Simulation summary

* tetragonal LaI2 (I4/mmm): PBE+D3(BJ) volume of the conventional unit cell (Z = 2) 208.4 Å³
* rhombohedral Zn2Hg2BeSe5 (R3m): PET-OMat-S (machine-learned potential) volume of the conventional unit cell (hexagonal axes, 30 atoms) 751.1 Å³